r²SCAN+rVV10 run on La2CuGaSe5 (Cmc2_1, no. 36) finished: ΔE_hull = 43 meV atom⁻¹, crystal binding energy relative to isolated atoms = 4.75 eV per atom, density = 6.11 g/cm^3
HSE06+SOC run on CaAuScSe3 (P21/m), holes finished: peak τ-scaled power factor σS²/τ at room temperature = 5.7 ×10¹⁰ W/(m K² s), peak τ-scaled power factor σS²/τ at 600 K = 12 ×10¹⁰ W/(m K² s), peak τ-scaled power factor σS²/τ at 900 K = 15 ×10¹⁰ W/(m K² s)